With GLLB-SC, we obtain for Nb3TeIBr3Cl3 (space group Cm) a calculated excess of the least direct gap over the band gap in GLLB-SC of 0.00 eV. With GLLB-SC, we obtain for Ba2SrTeO6 (space group R-3) a calculated excess of the least direct gap over the band gap in GLLB-SC of 0.10 eV.